Computed values

r²SCAN run on NiSbSe (space group Pmn2_1, #31) finished: unit cell volume (Z = 2) = 117.3 Å³
r2SCAN+rVV10 run on EuOI (space group P4/nmm, #129) finished: unit cell volume = 146.8 Å³, number of atoms in the cell = 6, volume per atom = 24.46 Å³
GGA-PBEsol run on In3Ga2P4As (space group I-4m2, #119) finished: cell volume V = 473.6 Å³, number of atoms in the cell = 20, volume per atom = 23.68 Å³
GGA-PBEsol run on YScTa2O8 (space group P2, #3) finished: conventional cell volume (Z = 1) = 144.5 Å³, volume per atom = 12.04 Å³